Simulation summary

Formula	Space group	Theory	Average volume per atom [Å3/atom]
Rb3UF8	I4/mmm, tetragonal	r2SCAN+U	19.2